DFT results

r²SCAN+U+rVV10 run on BiNi2TiO6 (R3) finished: cell volume per atom = 11 Å3/atom
r2SCAN run on orthorhombic Al1 Li5 S4 (Pnma) finished: crystallographic density Dx = 1.77 g/cc, energy above the convex hull of competing phases = 52 meV per atom, E_coh per atom = 3.78 eV per atom
r²SCAN shifted to the HSE06 gap run on orthorhombic Ag1 Au1 O4 Pd1 (Imma) finished: theoretical blueshift of the absorption onset from the bandgap = 0.26 eV, direct optical absorption onset E_onset at 10 μm⁻¹ = 1.56 eV, direct absorption coefficient at 589 nm = 16 per μm, theoretical maximum power conversion efficiency of a 0.5 μm thick solar cell from direct absorption = 25.3 %
PBEsol run on monoclinic Ca2 N3 Sb1 (C2/c) finished: frequency of the lowest Γ-point optical mode (negative values denote imaginary frequencies) = 124.0 1/cm
r²SCAN with HSE06 band edges run on tetragonal Na1 P1 Zn1 (P4/nmm), oxygen at the phosphorus position (remark: further charges may be stable) finished: zero-phonon line for hole capture in charge state -1 = 1.17 eV, E_rel (h⁺ capture at q = -1) = 0.38 eV, ⟨ħω⟩ (h⁺ capture, initial q = -1) = 28 meV, lower bound on the HR factor for hole capture at charge -1 = 13.5, classical energy barrier for hole capture by multiphonon emission at charge -1 = 0.40 eV, emission maximum assuming radiative hole capture by a center of charge -1 = 0.79 eV
r2SCAN run on 2H-CuGaO2 (P63/mmc) finished: B/G ratio = 2.62, speed of sound (longitudinal) = 6.47 km/s, transverse speed of sound = 3.25 km/s, mean acoustic wave velocity = 3.65 km/s, Debye temperature = 490 K, κL,min = 1.5 W m-1 K-1
r²SCAN+U run on trigonal Cr2 O6 Ta1 (P-31m) finished: Im ε_inter at ħω = 0.5 eV = 7.5, Im ε_inter at ħω = 0.75 eV = 6.3, Im ε_inter at ħω = 1 eV = 3.3, Im ε_inter at ħω = 1.25 eV = 0.91, Im ε_inter at ħω = 1.5 eV = 0.41, Im ε_inter at ħω = 2 eV = 1.3
r2SCAN run on orthorhombic B1 C2 F2 Li1 O4 (Cmcm) finished: second-order elastic constant C44 = 16.8 GPa, second-order elastic constant C55 = 10.1 GPa, second-order elastic constant C66 = 2.6 GPa